* cubic Pr2O3: r²SCAN (remark: 4f moments left out) magnetic moment per formula unit 0.00 μB
* BaMoF6 (R-3m): HSE06 (remark: another spin order may be lower) magnetic moment per formula unit 2.0 μB
* CsHgTe (#71): r2SCAN+rVV10 magnetic moment per formula unit 0.00 μB
* CdGaAlSe4 (#82): r2SCAN+rVV10 magnetic moment per formula unit 0.00 μB
* CsBaTaTe4 (P21/m): PBE magnetic moment per formula unit 0.00 μB
* SrRuZnH6 (#216): r²SCAN magnetic moment per formula unit 0.00 μB
* CeTh3O8 (R-3m): r²SCAN magnetic moment per formula unit 0.00 μB
* RbFeBr3 (#2): r2SCAN+U+rVV10 magnetic moment per formula unit 0.00 μB